DFT results

Calculations on Al$_{4}$Ba (I4/mmm, tetragonal) with r²SCAN yield a bulk modulus K of 54 GPa.
Calculations on Tm$_{4}$Ba$_{3}$O$_{9}$ (R32, rhombohedral) with r²SCAN yield a bulk modulus K of 118 GPa.
Calculations on Al$_{7}$Cu$_{16}$Er$_{6}$ (Fm$\bar{3}$m, cubic) with r²SCAN yield a bulk modulus K of 106 GPa.
With r2SCAN+rVV10, we obtain for CoCa (R$\bar{3}$m, rhombohedral) a bulk modulus K of 36 GPa.
Calculations on ordered Zn$_{0.5}$Cd$_{0.5}$Se$_{0.25}$S$_{0.75}$ (P1, triclinic) with PET-OMAD-S+D3(BJ) (machine-learned potential) yield a bulk modulus K of 66 GPa.
Calculations on ScNi2Si2 (Fmmm) with PET-OMAD-S (machine-learned potential) yield a bulk modulus K of 147 GPa.
With r²SCAN, we obtain for Cr3Fe2N (P41212) a bulk modulus K of 130 GPa.
With r²SCAN, we obtain for Bi$_{4}$PtPd$_{15}$ (P4/mmm, tetragonal) a bulk modulus K of 148 GPa.
Calculations on fluckite CaMn(HAsO$_{4}$)$_{2}$·2H$_{2}$O with r2SCAN+U+rVV10 yield a bulk modulus K of 50 GPa.
With r²SCAN, we obtain for InN (P4$_{2}$/mnm, tetragonal) a bulk modulus K of 130 GPa. Experiment gives InN (wurtzite, P63mc) a bulk modulus of 144 GPa (X-ray diffraction).
Calculations on Hf4GaS8 (F-43m) (on the lattice of Ti4GaS8) with PBEsol yield a bulk modulus K of 117 GPa.
With r²SCAN, we obtain for AgPd$_{3}$Zr$_{2}$ (P4mm, tetragonal) a bulk modulus K of 152 GPa.
With r2SCAN+rVV10, we obtain for PaTlS₃ (#148) a bulk modulus K of 30 GPa.
Calculations on CuPd$_{2}$Fe (P4/mmm, tetragonal) with r²SCAN yield a bulk modulus K of 178 GPa.
With r²SCAN, we obtain for NbZrO$_{4}$ (C2/m, monoclinic) a bulk modulus K of 182 GPa.
Calculations on Ca4Pd3Cu (Pmm2) with r²SCAN yield a bulk modulus K of 50 GPa.